{"formula": "monoclinic ordered CsSnBr1.25Cl1.75", "sg": "Pm, No. 6", "xc": "hybrid DFT (HSE06)", "remark": "doubtful: the cell and its end members may not have kept one structure", "energy of mixing from CsSnBr3 and CsSnCl3 in the Pnma structure [meV/atom]": 4.166}